## PdO2F2 in P-1
r2SCAN+D3(BJ) results
unit cell volume: 123.8 Å³
number of formula units Z: 2

## cubic In1 Pd1 Pt1 Sc1 in No. 216
r2SCAN+rVV10 results
unit cell volume: 275.7 Å³
number of formula units Z: 4
volume per atom: 17.23 Å³

## rhombohedral Al2 As4 B1 Ga1 in No. 160
HSE06 results
unit cell volume (hexagonal axes, 24 atoms): 494.6 Å³

## Ti3Mo2Ge3 in P63/mcm
r²SCAN results
unit cell volume: 253.4 Å³
number of formula units Z: 2
volume per atom: 15.84 Å³

## BaRaCaSO6 in F-43m
PET-MAD-S 1.6 (machine-learned potential) results
unit cell volume: 522.2 Å³
number of formula units Z: 4

## Hf2Os2Ir4B in I4/mmm
r²SCAN results
unit cell volume: 260.3 Å³
number of atoms in the cell: 18

## trigonal Cd2 Pb1 Se1 Te2 in No. 156
vdW-DF2 results
unit cell volume (6 atoms): 193.9 Å³

## Nd4TaN5 in C2/m
r²SCAN results
unit cell volume (Z = 2): 305.4 Å³

## monoclinic As3 Ga2 In2 Sb1 in No. 6
PBEsol results
unit cell volume: 214.0 Å³
number of atoms in the cell: 8
volume per atom: 26.75 Å³

## tetragonal TaO2 (tantalum(IV) oxide) in No. 88
MACE-MPA-0 (machine-learned potential) results
unit cell volume (Z = 32): 1148 Å³

## orthorhombic Ni2 Ta1 W3 in No. 42
BEEF-vdW results
unit cell volume: 352.8 Å³
number of atoms in the cell: 24

## rhombohedral AlSe (aluminium monoselenide) in No. 160
optB88-vdW results
unit cell volume (hexagonal axes): 311.2 Å³
number of formula units Z: 6